According to BEEF-vdW, Sc6BiAs2Se3 (C2/m) has an E_f of -1.3 eV/atom.
According to SevenNet-0 (machine-learned potential), Li2TlAlSe4 (#5) has a mean atomic volume of 26 A^3/atom.
According to r2SCAN, V6SiC4 (#63) has an average volume of vanadium atoms by Bader partitioning of 8.6 Å³, an average volume of silicon atoms by Bader partitioning of 17.6 Å³ and an average volume of carbon atoms by Bader partitioning of 10.6 Å³.
At the HSE06 level, CsCe(SeO4)2 (P-3) shows a computed lowest direct bandgap of 3.97 eV.